{"compound": "FeTeS", "space_group": "Pmn21", "system": "+4.5% shear strain between [001] and [100]", "method": "DFT-PBEsol", "nearest-neighbor distance averaged over all atoms [angstrom]": 2.330, "minimum first-shell distance around Te [angstrom]": 2.449, "maximum first-shell Te–neighbour separation r_max [angstrom]": 2.592}
{"compound": "ferroelectric orthorhombic hafnium dioxide", "system": "(100)-oriented surface, slab thickness = 10.5 Å", "method": "DFT-PBEsol", "nearest-neighbor distance averaged over all atoms [angstrom]": 1.999, "distance between the top and bottom atomic planes of the slab [angstrom]": 10.14, "closest atom–atom distance [angstrom]": 1.957}
{"compound": "ordered In0.5Ga0.5As0.5P0.5", "space_group": "No. 156", "system": "(11-20)-oriented surface, slab thickness = 4.1 Å", "method": "DFT-PBE", "nearest-neighbor distance averaged over all atoms [angstrom]": 2.403, "distance between the top and bottom atomic planes of the slab [angstrom]": 2.551, "closest atom–atom distance [angstrom]": 2.334}
{"compound": "cubic BaZrO3", "space_group": "Pm-3m", "system": "+2% uniaxial strain along [111], other dimensions held", "method": "DFT-PBEsol", "nearest-neighbor distance averaged over all atoms [angstrom]": 2.276, "minimum first-shell distance around Ba [angstrom]": 2.958, "maximum first-shell Ba–neighbour separation r_max [angstrom]": 2.997}